DFT results

magnesite (MgCO3) (R-3c) was studied in SCAN, where its unit cell volume (hexagonal axes) equals 274.8 Å³, its number of atoms in the cell equals 30 and its volume per atom equals 9.160 Å³. intermetallic Y2HfPt4Ga3 (P-4m2, no. 115) was studied in r²SCAN, where its unit cell volume equals 189.5 Å³ and its number of atoms in the cell equals 10. ferroelectric NNaO2 was studied in PBE, where its unit cell volume (8 atoms) equals 114.5 Å³. CuInGeS4 (I-4) was studied in HSE06+D3, where its unit cell volume (14 atoms) equals 289.0 Å³.